DFT results

With PET-OMat-S (machine-learned potential), we obtain for AgNiTi$_{4}$ (P4/mmm) ((110) biaxial strain, ε = -2%) a volume of 15.7 Å³/atom. Calculations on c-BN(110) with a TiPt$_{8}$ overlayer with r2SCAN with HSE06 band edges (remark: this method failed its lab check) yield an electron barrier of 3.33 eV and a hole barrier of 2.45 eV.